{"compound": "TaSr2CsO5", "space_group": "Immm", "method": "DFT-r2SCAN", "quadrupole coupling size (Sr) [MHz]": 37.7, "highest NQR line (Sr) [MHz]": 6.27, "field gradient Vzz (Ta) [×10²¹ V/m²]": -23.8, "field gradient's asymmetry (Ta)": 0.86, "quadrupole coupling size (Ta) [MHz]": 1826, "highest NQR line (Ta) [MHz]": 360}